We ran r2SCAN+U on Zn$_{2}$FeSbO$_{6}$ (No. 146) (at 300 kelvin) and found that its cubic forces at classical thermal displacements percent of harmonic is 15, its four phonon percent of heat carrying phonons scattering is 13 and its tunnelling percent of conductivity is 7.